Computed values

Compound & Symmetry & Method & Remark & RPA stabilisation of the most favourable antiparallel state with respect to the ferromagnet [meV per magnetic atom] \\
\hline
BaAg$_2$MnV$_2$O$_8$ & P$\bar{3}$ & derived from the RPA on the spins' coupling (on r2SCAN+U's orbitals) & too small to rank the orders & 0.0 \\